Calculated properties

- ordered MgS₀.₂Se₀.₈ [Immm]: DFT-LDA atomic volume 19.4 Å^3/atom
- chalcopyrite GaLiTe₂: HSE06@PBE computed Eg 2.39 eV [lab value: band gap 2.41 eV (chalcopyrite, single crystal, 298 K)]